Computed values

formula, symmetry, method, cell volume (Z = 1) [Å³], volume per atom [Å³]
Mg3RuRh2Sn3, P-62m, DFT-PBEsol, 159.0, 17.66